{"formula": "CdS", "sg": "R3m", "case": "positive charge carriers (holes)", "xc": "r2SCAN with spin–orbit coupling", "Seebeck coefficient α for a doping density of 1e+18/cm³ at 900 K [uV/K]": 738, "Seebeck coefficient α for a doping density of 1e+19/cm³ at 900 K [uV/K]": 540, "Seebeck coefficient α for a doping density of 1e+20/cm³ at 900 K [uV/K]": 343, "Seebeck coefficient α for a doping density of 1e+21/cm³ at 900 K [uV/K]": 158}
{"formula": "CdLi2Se3SiTe", "sg": "Cm", "xc": "MS2", "electron effective mass [m_e]": 0.21}
{"formula": "α-Cl2Zn", "xc": "r2SCAN+rVV10", "phonon cutoff frequency [cm-1]": 327, "maximum longitudinal phonon frequency at the Gamma point [cm-1]": 327, "average phonon wavenumber [cm-1]": 173, "first-moment Debye temperature [K]": 332, "width of the largest phonon bandgap [cm-1]": 103, "ZPE [meV/atom]": 32.1}
{"formula": "IrScSi3", "sg": "I4mm", "xc": "r2SCAN meta-GGA", "real part of the dielectric constant at a wavelength of 633 nm": 1.9, "ε2 at 633 nm": 31}
{"formula": "Br8Fe2NaTl", "sg": "C2/m", "xc": "r2SCAN+U+rVV10", "Pugh's ductility index (B/G)": 2.58, "longitudinal speed of sound [km s⁻¹]": 2.15, "transverse sound velocity [km s⁻¹]": 1.09, "average acoustic velocity [km s⁻¹]": 1.22, "characteristic Debye temperature Θ [K]": 113, "minimum lattice thermal conductivity κ_min [W/mK]": 0.23}
{"formula": "Bi4Sb2S3", "sg": "P-3m1", "xc": "HSE06+D3", "cell length a [Å]": 4.207, "c-axis lattice parameter [Å]": 16.73, "density [g/cm³]": 7.612, "average nearest-neighbor distance [Å]": 2.882, "minimum first-shell coordination distance d_min of S [Å]": 2.738, "largest S–ligand distance in the first coordination shell [Å]": 3.003}
{"formula": "hexagonal RbMnCl3", "sg": "P63/mmc", "experiment": "refractive index = 1.7005 (hexagonal, at 643.3 nm, along c)", "xc": "r2SCAN+U+rVV10 and HSE06", "remark": "has imaginary modes", "optical permittivity ε_opt": 2.93, "ionic dielectric constant": 6.34, "index of refraction": 1.71, "refractive index anisotropy (Δn)": 0.018, "optical reflectivity at photon energies below Eg": 0.069, "electronic contribution to the polarizability [Å³ per formula unit]": 12.1}
{"formula": "LiRbTe3U", "sg": "Cmcm", "xc": "r2SCAN+rVV10", "formation enthalpy [eV atom⁻¹]": -1.2}